Task: estimate the r2SCAN+rVV10 result for tetragonal La2GeTe4 (P-4m2).
Answer: volume of the unit cell 2379 Å³ and number of formula units Z 11

Task: estimate the r2SCAN+rVV10 result for tetragonal CeScCdH7 (P4/nmm).
Answer: volume of the conventional unit cell (Z = 2) 185.8 Å³

Task: estimate the PET-MAD-S 1.6 (machine-learned potential) result for trigonal In4Al2AsBi5 (P3m1).
Answer: volume of the unit cell (Z = 1) 414.2 Å³

Q: What does PBE+D3(BJ) give for MoReS3Se (P3m1)?
A: The volume of the conventional unit cell is 212.5 Å³ and the number of formula units Z is 2.